Simulation summary

ordered In0.25Al0.5Ga0.25P0.75Sb0.25 [Imm2]
functional: GGA-PBEsol
formation energy per atom: -0.28 eV per atom